Calculated properties

HfZrTi6Pd8In4Sb4 (C2) | hybrid DFT (HSE06) | average distance between Zr and its 10 nearest neighbours: 2.952 angstrom | average distance between Hf and its 10 nearest neighbours: 2.947 angstrom